First-principles data

BiScTe3 (C2/m) by r2SCAN+rVV10 -> computed band gap 0.57 eV
monoclinic H4S3Br2 (C2) by HSE06 -> computed band gap 2.98 eV